Calculations on Ag(111) on YF3(111) (β-YF3 structure) with r2SCAN+rVV10 with HSE06 band edges yield an n-type Schottky barrier height of 4.14 eV.
Calculations on Sn on top of InAs(110) with r2SCAN with HSE06 band edges (remark: this method failed a lab check: a barrier's change between two contacts on one III–V crystal; this method failed a lab check: a barrier's change between two nitrides or other such compounds on Si or Ge) yield an n-type Schottky barrier height of -0.393 eV and a p-type Schottky barrier height of 0.643 eV.
With r2SCAN+rVV10 with HSE06 band edges, we obtain for an Al(111) contact on InGaZnO4(11-20) (remark: this method failed a lab check: a barrier's change between two metals on one substrate) an n-type Schottky barrier height of -0.145 eV and a p-type Schottky barrier height of 3.13 eV.
Calculations on a Cu(100) contact on PrN(100) with r2SCAN+rVV10 with HSE06 band edges (remark: this method failed a lab check: a barrier's change between two metals on one substrate; 4f levels left out) yield an n-type Schottky barrier height of -0.361 eV and a p-type Schottky barrier height of 0.779 eV.
When Au on Ga2O3 (β) is measured, the Schottky barrier for electrons is 1.71 eV (1.1e+17 carriers per cm³, n-type, e-beam evaporated contact, ideality factor 1.09, inhomogeneous barrier, I-V). Calculations on Au on top of α-Ga2O3(0001) with r2SCAN with HSE06 band edges (remark: this method failed its lab check) yield an n-type Schottky barrier height of 2.82 eV and a p-type Schottky barrier height of 1.81 eV.
With r2SCAN+rVV10 with HSE06 band edges, we obtain for the Bi(01-12)–1L arsenene interface (remark: this method failed a lab check: a barrier's change between two contacts, against spectra) an n-type Schottky barrier height of 0.707 eV and a p-type Schottky barrier height of 1.40 eV.
With r2SCAN with HSE06 band edges, we obtain for Au5Sn on Ge(001) (remark: this method failed its lab check) an n-type Schottky barrier height of 0.64 eV and a p-type Schottky barrier height of 0.02 eV.
Calculations on I-43m Pd16S7(110) on F-43m GaN(110) with r2SCAN+rVV10 with HSE06 band edges (remark: this method failed a lab check: a barrier's change between two metals on one substrate) yield an n-type Schottky barrier height of 1.15 eV and a p-type Schottky barrier height of 1.86 eV.
With r2SCAN+rVV10 with HSE06 band edges, we obtain for a Hf2Te(001) contact on Ba2NF(01-12) (remark: this method failed a lab check: a barrier's change between two metals on one substrate) an n-type Schottky barrier height of 1.41 eV and a p-type Schottky barrier height of 0.42 eV.
Calculations on VSi2 on GaP(110) with r2SCAN with HSE06 band edges (remark: this method failed a lab check: a barrier's change between two contacts on one III–V crystal; this method failed a lab check: a barrier's change between two nitrides or other such compounds on Si or Ge) yield an n-type Schottky barrier height of 1.43 eV and a p-type Schottky barrier height of 0.81 eV.
With r2SCAN+rVV10 with HSE06 band edges, we obtain for a NbP(103) contact on BaWO4(001) (remark: this method failed a lab check: a barrier's change between two metals on one substrate) an n-type Schottky barrier height of 2.14 eV and a p-type Schottky barrier height of 4.08 eV.
With r2SCAN+rVV10 with HSE06 band edges, we obtain for TiAl(101) on BaO-ended BaZrO3(001) (cubic perovskite structure) an n-type Schottky barrier height of 1.26 eV.
Experiment gives Ta on Si a Schottky barrier for electrons of 0.59 eV (n-type Si, contact is silicide formed by reaction of the metal). Calculations on a Ta(110) contact on Si(110) with r2SCAN+rVV10 with HSE06 band edges (remark: this method failed a lab check: a barrier's change between two metals on one substrate) yield an n-type Schottky barrier height of 0.564 eV and a p-type Schottky barrier height of 0.552 eV.
Calculations on a TiAl(110) contact on RuSb2(010) with r2SCAN+rVV10 with HSE06 band edges (remark: this method failed a lab check: a barrier's change between two metals on one substrate) yield an n-type Schottky barrier height of -0.13 eV and a p-type Schottky barrier height of 0.65 eV.
Calculations on Pm-3m FeNi3(110) on Fm-3m HfO2(110) with r2SCAN+rVV10 with HSE06 band edges (remark: this method failed a lab check: a barrier's change between two metals on one substrate) yield an n-type Schottky barrier height of 2.11 eV and a p-type Schottky barrier height of 3.32 eV.
With r²SCAN, we obtain for Mg in place of Ga at the interface of Ag(110) on GaAs(110) (2.2×10¹⁴ per cm²) (remark: an idealized interface; this method failed its lab check on Si and Ge) an n-type Schottky barrier height of 0.72 eV and a φ_B,p of 0.24 eV.
With r2SCAN+rVV10 with HSE06 band edges, we obtain for Mo(110)/B2O3(01−11) an n-type Schottky barrier height of 3.26 eV.
With r2SCAN+rVV10 with HSE06 band edges, we obtain for a Cu(111) contact on Cs2ZrCl6(111) (remark: this method failed a lab check: a barrier's change between two metals on one substrate) an n-type Schottky barrier height of 1.30 eV and a p-type Schottky barrier height of 3.63 eV.
With r2SCAN+rVV10 with HSE06 band edges, we obtain for Rh(001) on ZnAl2O4(001) (spinel structure) an n-type Schottky barrier height of 3.02 eV.
With r2SCAN+rVV10 with HSE06 band edges, we obtain for an Au(111) contact on B(10-11) (remark: this method failed a lab check: a barrier's change between two metals on one substrate) an n-type Schottky barrier height of 1.69 eV and a p-type Schottky barrier height of 0.37 eV.
Calculations on a Pt(111) contact on ZnTiO3(10-14) with r2SCAN+rVV10 with HSE06 band edges (remark: this method failed a lab check: a barrier's change between two metals on one substrate) yield an n-type Schottky barrier height of 1.85 eV and a p-type Schottky barrier height of 2.91 eV.
With r2SCAN+rVV10 with HSE06 band edges, we obtain for a Ni3P(110) contact on Cu2SnS3(010) (remark: this method failed a lab check: a barrier's change between two metals on one substrate) an n-type Schottky barrier height of -0.00848 eV and a p-type Schottky barrier height of 0.611 eV.
With r2SCAN+rVV10 with HSE06 band edges, we obtain for Al(111)/YOF(0001) an n-type Schottky barrier height of 2.07 eV.
Calculations on TiGe2(010)/Ge(001), F interstitial at the interface (areal density 1.24 × 10¹⁴ cm⁻²) with HSE06 (remark: another sort of site lies lower; an idealized interface; the same calculation in r2SCAN failed its lab check) yield an n-type Schottky barrier height of 0.62 eV and a φ_B,p of 0.13 eV.